{"formula": "RhNi3Sc2", "sg": "R-3m", "xc": "r2SCAN", "states at the Fermi level per eV per atom of its element (Sc 3d)": 0.50, "states at the Fermi level per eV per atom of its element (Ni 3d)": 0.95, "states at the Fermi level per eV per atom of its element (Rh 4d)": 0.74}